- tetragonal AcAgOSe [No. 129], +1.5% equibiaxial strain in (110), other strain components zero: DFT (PBEsol) lowest zone-centre optic mode frequency (negative when imaginary) 40.73 cm^-1
- tetragonal LaRhSi₃ [No. 107]: DFT (r2SCAN) lowest zone-centre optic mode frequency (negative when imaginary) 128.8 cm^-1
- rhombohedral HfGeS₂ [No. 166]: DFT (PBEsol) lowest zone-centre optic mode frequency (negative when imaginary) 41.55 cm^-1
- rhombohedral Ta₂NiAl₃ [No. 166]: EAM (force field) (remark: doubtful: it relaxed to a cell whose proportions differ from the given one's by over 8%) lowest zone-centre optic mode frequency (negative when imaginary) -49.02 cm^-1